Computed values

Calculations on scacchite (manganese chloride) with rev-vdW-DF2 (remark: not the ground state) yield a cell volume (hexagonal axes, 9 atoms) of 201.8 Å³.
With r2SCAN, we obtain for monoclinic aluminium niobate a unit cell volume of 282.2 Å³ and a number of atoms in the cell of 24.